| crystal | symmetry | case | functional | remark | result |
|---|---|---|---|---|---|
| Nb2ZrSi2C5 | No. 156 | B_C (next to 4 Nb), 1-in-20 replacement | HSE | - | average DOS within approximately ±0.4 eV of the Fermi level 0.186 states/eV per atom |
| C18H18N4O10S2 | No. 2 | - | r2SCAN+rVV10 | - | electron DOS effective mass 3.1 mₑ; effective density of states for electrons at T = 300 K 1.4e+20 cm⁻³; gap to the next-higher conduction band 0.23 eV; hole effective mass mh* 6.7 mₑ; hole DOS mass mdh 7.8 mₑ; effective valence band density of states (300 K) 5.5e+20 cm⁻³ |
| Ge2O3 | No. 148 | - | r2SCAN+rVV10 and r2SCAN | - | electron–LO-phonon coupling constant αe 2.21; e⁻ polaron binding energy 173 meV; e⁻ polaron eff. mass 1.9 mₑ; αh 1.66; binding energy of the hole polaron 130 meV; m* (hole polaron) 0.96 mₑ |
| Al2Au5Ca | No. 71 | - | r²SCAN | - | unscreened Drude ħω_p 5.90 eV; lowest principal unscreened plasma frequency 5.47 eV; lowest plasmon energy 11.31 eV; −ε′/ε″ (633 nm) 0.99; absorptance averaged over the solar spectrum in the opaque limit 24 %; visible light transmission (VLT) through a 10 nm film 26 % |
| film of Cmcm BaPd (111) on C2/m Ga4GeO8 (001) | - | - | r2SCAN+rVV10 with HSE06 band edges | this method failed a lab check: a barrier's change between two metals on one substrate | electron barrier height 0.83 eV; hole barrier height 3.42 eV |
| NaSr3Be3B3O9F4 | No. 160 | positive charge carriers (holes) | HSE06 with spin–orbit coupling | - | thermopower S with 1e+18 carriers/cm³ at 600 K 709 μV/K; thermopower S with 1e+19 carriers/cm³ at 600 K 511 μV/K; thermopower S with 1e+20 carriers/cm³ at 600 K 314 μV/K; thermopower S with 1e+21 carriers/cm³ at 600 K 121 μV/K |
| Au3Pd5Co2Fe2 | No. 8 | - | HISS | - | theoretical VBM–CBM gap 0.00 eV |
| PtBaSb | No. 187 | - | r²SCAN | - | G 24 GPa; modulus of elasticity in tension 65 GPa |
| Hg4Se3Te | No. 38 | - | Stillinger-Weber (force field) | - | Debye temperature from elastic wave velocities 156.7 K |
| Ag4PtMg5 | No. 123 | - | r²SCAN | - | elastic modulus c11 94.8 GPa; elastic modulus c12 72.6 GPa; elastic modulus c13 70.3 GPa; elastic modulus c33 87.7 GPa; elastic modulus c44 59.4 GPa; elastic modulus c66 54.0 GPa |
| Ta3HfC2 | No. 12 | - | PET-MAD-S 1.6 (machine-learned potential) | - | average volume per atom 14.3 Å³/atom |
| AlCdSbSe | No. 160 | - | r²SCAN | - | crystal density 4.860 g/cc; nearest-neighbor distance averaged over all atoms 2.555 Å; length of lattice vector a 4.353 Å; cell length c 21.25 Å; avg. NN distance at the Sb site (4 neighbors) 2.688 Å |
| Cu4Ge2TeSSe4 | Cm | -3% biaxial strain in the (010) plane | HSE | - | longest Te–X distance (X = first-shell neighbor) 2.603 Å; lattice strain Δd/d0 of the (010) planes 2.444 % |
| NiCoTiMg | No. 216 | - | r²SCAN | - | plasma energy ħω_p 3.83 eV; √⟨v_F²⟩ 4.22 ×10⁵ m/s; ρλ 14.8 ×10⁻¹⁶ Ω m² |
| GaMnSm3S7 | No. 173 | - | r²SCAN | - | electric field gradient Vzz at Mn -0.27 ×10²¹ V/m²; (Vxx − Vyy)/Vzz at the Mn site 0.00; magnitude of CQ(Mn) 2.17 MHz; maximum manganese nuclear quadrupole resonance (NQR) frequency 0.651 MHz; electric field gradient Vzz at Ga -0.54 ×10²¹ V/m²; (Vxx − Vyy)/Vzz at the Ga site 0.00 |
| Pd4ZnAl3 | R-3m | - | r²SCAN | - | plasma energy ħω_p 7.58 eV; √⟨v_F²⟩ 9.89 ×10⁵ m/s; ρλ 8.86 ×10⁻¹⁶ Ω m²; minimum plasma frequency 7.04 eV; largest principal plasma frequency 7.83 eV; resistivity scaling figure of merit ρλ for the best axis 8.37 ×10⁻¹⁶ Ω m² |